Computed values

Formula	Symmetry	Functional	Result
ordered Hf₀.₇₅Zr₀.₂₅NbN₂	P6̄m2	GGA-PBEsol	unit cell volume (16 atoms) 174.4 Å³; volume per atom 10.90 Å³
SrFeON	I212121	r²SCAN	cell volume (16 atoms) 234.7 Å³
CsTlF₃	Fm3̄m	vdW-DF2	unit cell volume 947.8 Å³; number of atoms in the cell 40
Mo₄Si₂CN	P3̄m1	GGA-PBEsol	unit cell volume (Z = 1) 99.43 Å³; volume per atom 12.43 Å³
Nb7Ge	Pm-3	r²SCAN	volume of the conventional unit cell 141.8 Å³; number of formula units Z 1
B₂NSb	Cmm2	PBE+D3(BJ)	unit cell volume (Z = 2) 118.4 Å³; volume per atom 14.80 Å³
TiNbO₄	Cmmm	r²SCAN	volume of the unit cell (Z = 2) 133.8 Å³; volume per atom 11.15 Å³
CoNi₃Ge₂	P4mm	GGA-PBEsol	volume of the conventional unit cell 70.95 Å³; number of formula units Z 1